First-principles data

Compound & Space group & Functional & Hydrogenic donor binding energy [meV] & Orbit radius of a donor electron in the hydrogenic model [Å] & Static dielectric constant for point-charge screening \\
\hline
Na$_2$CsPS$_4$ & I-42m, #121 & r2SCAN meta-GGA & 367.6 & 3.4 & 6.5 \\
Zn$_4$CdSe$_4$S & Imm2, #44 & r2SCAN+rVV10 & 21.7 & 35.5 & 9.3 \\